Q: What does DFT (PBEsol) give for CaAg2SiSe4 in I222?
A: The bulk modulus is 44 GPa.